- tetragonal Cd₄OS₃ in I4̄2m, no. 121: r2SCAN meta-GGA cell volume 363.5 Å³, number of formula units Z 2
- TaCrCN in R3m: SevenNet-l3i5 (machine-learned potential) cell volume (hexagonal axes) 121.0 Å³, number of formula units Z 3
- tetragonal NbYO₄ in P4̄m2, no. 115: SevenNet-0 (machine-learned potential) cell volume (6 atoms) 69.98 Å³
- Cs2OsO2F4 in C2/m: OFR2 cell volume (18 atoms) 326.3 Å³